Calculated properties

orthorhombic Cs$_2$AgSnCl$_5$ (Ima2, #46); r2SCAN meta-GGA; net magnetic moment μ 0.00 μ_B/atom
orthorhombic Rb$_2$ZnH$_4$ (Pnma, #62); HSE06 hybrid DFT; calculated E$_{gap}$ 5.19 eV
cubic Cs$_2$AgCoBr$_6$ (Fm$\bar{3}$m, #225); r2SCAN+rVV10; net magnetic moment μ 0.00 μ_B/atom
ThPtGe (P63mc); r2SCAN meta-GGA; density ρ 12.66 g/cm³; E$_{coh}$ per atom 6.37 eV/atom; density of states at the Fermi energy 0.22 per eV per atom
tetragonal ordered Sn$_{0.5}$Si$_{0.5}$O$_2$ (I$\bar{4}$, #82), using the GeSiO$_4$ cell parameters; DFT (PBEsol) (remark: doubtful); hole conductivity effective mass (directional harmonic mean) 3.128 m_e
ScTeCl (Pmmn); r2SCAN, of the electrons alone; birefringence Δn 1.033; optical refractive index 2.624
tetragonal ThMnSiN (P4/nmm, #129); r2SCAN+rVV10; net magnetic moment μ 0.00 μ_B/atom
MgO (magnesium oxide); PBEsol on HSE06 bands + spin-orbit coupling; one-third of the trace of the electron mobility tensor at 300 K 296.8 cm² V⁻¹ s⁻¹ [experiment: electron mobility 10 cm²/(V s) (rocksalt, 300 K, Hall mobility)]
B2 YAl; r2SCAN meta-GGA; E$_{form}$ -0.44 eV/atom
hexagonal ordered InTe$_{0.5}$Se$_{0.5}$ (P6$_3$mc, #186), 2D form, 2-layer; SevenNet-l3i5+D3(BJ) (machine-learned potential); cleavage energy E$_{cl}$ 0.26 J/m²
orthorhombic Sr$_2$ThO$_4$ (Pbam, #55), compare: mixture; DFT-LDA; LDA-calculated energy gap 3.37 eV
rhombohedral K$_4$ZnAs$_2$ (R$\bar{3}$m, #166), under biaxial strain of +1% in the (0001) plane; DFT-LDA; E(ε) − E(0) 0.852 meV atom⁻¹; average in-plane stress (tensile positive) 0.400 GPa